DFT results

We ran r2SCAN on tetragonal Am2Ti2O5S2 (I4/mmm, no. 139) and found that its average Bader charge of Am is 1.91 e, its average Bader charge of Ti is 2.31 e, its average Bader charge of O is -1.22 e and its average Bader charge of S is -1.18 e.
When monoclinic Hf2Zr4Ti (C2/m, no. 12) is calculated with r2SCAN, the average Bader charge of Hf is -0.24 e, the average Bader charge of Zr is 0.09 e and the average Bader charge of Ti is 0.12 e.
We ran r2SCAN on tetragonal La2ZnGa (P4/mmm, no. 123) and found that its average Bader charge of La is 1.17 e, its average Bader charge of Zn is -1.02 e and its average Bader charge of Ga is -1.32 e.
When Mn2PtN (Pmmn) is calculated with r2SCAN, the average Bader charge of Mn is 1.17 e, the average Bader charge of Pt is -0.77 e and the average Bader charge of N is -1.56 e.
We ran r2SCAN on monoclinic Bi2(O2)F6 (P21/c, no. 14) and found that its average Bader charge of Bi is 2.26 e, its average Bader charge of O is 0.00 e and its average Bader charge of F is -0.75 e.
When Hf2PdAl8 (P4/mmm) is calculated with r2SCAN, the average Bader charge of Hf is 0.77 e, the average Bader charge of Pd is -3.67 e and the average Bader charge of Al is 0.27 e.
We ran r2SCAN on monoclinic NaAg2GaF6 (P21/c, no. 14) and found that its average Bader charge of Na is 0.90 e, its average Bader charge of Ag is 0.80 e, its average Bader charge of Ga is 2.19 e and its average Bader charge of F is -0.78 e.
When orthorhombic LaAg5Ga2 (Immm, no. 71) is calculated with r2SCAN, the average Bader charge of La is 1.56 e, the average Bader charge of Ag is -0.30 e and the average Bader charge of Ga is -0.03 e.